Calculated properties

Fe3IrSi4 [R3] was studied in r2SCAN with spin–orbit coupling, where its anisotropy constant K equals 0.76 MJ/m³ and its magnetocrystalline anisotropy energy equals 0.15 meV per magnetic atom.
Mg4NiZn [I4/mcm] was studied in r2SCAN meta-GGA (remark: metallic, and in good metals electrons carry most of the heat), where its bulk/shear modulus ratio equals 2.62, its longitudinal acoustic velocity equals 5.03 km s⁻¹, its transverse sound velocity equals 2.53 km s⁻¹, its Debye sound velocity vD equals 2.84 km s⁻¹, its TD equals 320 K and its theoretical minimum κL equals 0.81 W/m·K.
NaGe2N3 [Cmc21] was studied in r2SCAN meta-GGA, where its electron effective mass along c equals 0.26 mₑ, its b-axis electron effective mass equals 0.30 mₑ and its a-axis electron effective mass equals 0.31 mₑ.
Within r2SCAN meta-GGA, Mn3FeRh6 [Cm] is found to have a bulk elastic modulus of 190 GPa.
Within r2SCAN+rVV10, ZrSi2(001) grown on BiCuS2(100) is found to have a smallest cross-interface atomic separation of 2.25 Å and a potential step due to the interface dipole of 0.30 eV.
Sr2Mg3Pd2 [C2/m] was studied in r2SCAN meta-GGA, where its volume-normalised absorption cross-section of a small spherical particle in water over 400–700 nm equals 36 μm²/μm³ and its volume-normalised absorption cross-section of a small spherical particle in water over 700–1350 nm equals 4.7 μm²/μm³.
Y4PbPTe2 [Imma] was studied in r2SCAN meta-GGA, where its formation energy from the elements equals -1.42 eV per atom.
MnPaSeS2 [P2_1/m] was studied in r2SCAN meta-GGA, where its formation energy from the elements equals -1.49 eV per atom.
Within DFT (PBEsol), Al8N7As [Fmm2] is found to have a S-wave velocity of the polycrystalline material of 5.285 km s⁻¹ and a Debye temperature from elastic constants of 772.5 K.
Within r2SCAN meta-GGA, the (10-12) surface of BaReH9 [P63/mmc] (ending in H over 2 H and 2 H, from the bulk band edges) is found to have an E_vac − E_CBM of 2.61 eV.
The O vacancy in huntite-type neodymium gallium borate (18f lattice site located at 0.03, 0.22, 0.19) was studied in r2SCAN with HSE06 band edges, where its PL band width W(300 K) for hole capture by the -2 state equals 0.90 eV.
Within DFT (PBEsol), SbTeO [I4/mmm] is found to have a formation energy from the elements of -0.59 eV per atom.
Ta2Te3 [C2/m] (absolute temperature 600 K) was studied in r2SCAN+rVV10, where its upper cut-off frequency enclosing 50% of the integrated spectral thermal conductivity κ(ω) equals 33 cm^-1 and its upper cut-off frequency enclosing 90% of the integrated spectral thermal conductivity κ(ω) equals 83 cm^-1.
Within r2SCAN meta-GGA, Cu12Ga3Ge [Fmm2] (+0.5% biaxial strain in the (100) plane) is found to have a lattice parameter a of 8.340 Å, a lattice constant b of 10.41 Å, a lattice constant c of 9.058 Å, a mass density of 8.818 g cm⁻³, an average nearest-neighbor distance of 2.562 Å and a minimum distance from Ga to its nearest neighbors of 2.560 Å.
Within r2SCAN+rVV10, SnNb2O5 [C2/m] is found to have a formation energy from the elements of -2.48 eV per atom.
Within DFT (PBEsol), RhAl5 [P4/mmm] is found to have a bulk elastic modulus of 105 GPa.
Within r2SCAN+rVV10, Sn7Te10 [R-3m] is found to have a mass density of 6.49 g cm⁻³.
Within HSE06 hybrid DFT, CuAuF6 [P2_1/c] is found to have a calculated direct band gap of 1.41 eV and a bandgap calculated with spin–orbit coupling (SOC) of 1.10 eV.
K3Cu2Br7 [I4/mmm] was studied in r2SCAN+U+rVV10, where its Cu–Br nearest-neighbor distance equals 2.52 Å and its K–Br nearest-neighbor distance equals 3.24 Å.
Within r2SCAN+U shifted to the HSE06 gap, La2NiScO6 [P2_1/c] is found to have a long-wavelength refractive index of 2.23, an ε∞ of 4.96, a n at 589 nm of 2.34, a long-wavelength Δn of 0.223, a Δn at 589 nm of 0.318 and a direct absorption onset at α = 1 μm⁻¹ of 2.68 eV.
HfTa2Ir2CuInSn2 [Imm2] was studied in HSE06 hybrid DFT, where its calculated direct band gap equals 1.37 eV and its bandgap calculated with spin–orbit coupling (SOC) equals 1.11 eV.
Within r2SCAN meta-GGA, Dy2Al3Ge4 [Cmce] is found to have a resistivity–mean free path product along the worst axis of 73.9 ×10⁻¹⁶ Ω m².
Within r2SCAN meta-GGA, SrReF6 [Fm-3m] is found to have an E(VB) − E(VB−1) in the spin channel of the valence-band maximum of 0.00 eV.
Within HSE06 hybrid DFT, PbZn3Te4 [I-42m] is found to have a mean atomic volume of 33.1 A^3/atom.
AgScSe2 [P-3m1] was studied in r2SCAN meta-GGA, where its elastic stiffness C11 equals 113 GPa, its elastic stiffness C12 equals 48.8 GPa, its elastic stiffness C13 equals 46.5 GPa, its elastic stiffness C33 equals 108 GPa, its elastic stiffness C44 equals 12.8 GPa and its elastic stiffness C14 equals 3.2 GPa.
ordered TiFe2Ge0.25Si0.75 [R-3m] was studied in r2SCAN meta-GGA, where its electric field gradient Vzz at Ge equals 1.01 ×10²¹ V/m², its Ge quadrupolar asymmetry parameter ηQ equals 0.00, its size of the Ge NMR quadrupolar coupling CQ equals 4.81 MHz and its highest ν_NQR(Ge) equals 0.801 MHz.
Ca2Ag2BiSb [Pm] was studied in r2SCAN+rVV10, where its 4d-projected electron count per Ag site in the occupied bands equals 9.9, its Ag 4d-band center vs. EF (occupied states) equals -5.77 eV, its 6s-projected electron count per Bi site in the occupied bands equals 1.8, its Bi 6s-band center vs. EF (occupied states) equals -11.45 eV, its 6p-projected electron count per Bi site in the occupied bands equals 4.5 and its Bi 6p-band center vs. EF (occupied states) equals -2.68 eV.
Within r2SCAN meta-GGA, BaScSn [P4/nmm] is found to have an electric field gradient Vzz at Ba of 0.69 ×10²¹ V/m², a Ba quadrupolar asymmetry parameter ηQ of 0.00, a size of the Ba NMR quadrupolar coupling CQ of 3.92 MHz, a highest ν_NQR(Ba) of 1.96 MHz, an electric field gradient Vzz at Sc of 0.98 ×10²¹ V/m² and a Sc quadrupolar asymmetry parameter ηQ of 0.00.
SrAu3Bi3 [P6_3/m] was studied in r2SCAN+rVV10, where its imaginary part of the dielectric constant due to interband transitions at 3 eV equals 14 and its imaginary part of the dielectric constant due to interband transitions at 5 eV equals 6.0.
Within r2SCAN meta-GGA, ZnGa2GeP4 [I-42m] (temperature: 300) is found to have a phonon thermal conductivity along the c axis at 300 K from r2SCAN Boltzmann transport calculations of 57.10 W/m·K.
Within r2SCAN shifted to the HSE06 gap, Li3Mn2PaSe6 [C2/m] is found to have an index of refraction at 589 nm for light polarized perpendicular to the ab-plane of 2.73, a nb(589 nm) of 3.05 and a refractive index n along [100] at λ = 589 nm of 3.06.
Within DFT (PBEsol), Na2PbSnCl6 [R3] is found to have a formation energy from the elements of -1.41 eV per atom.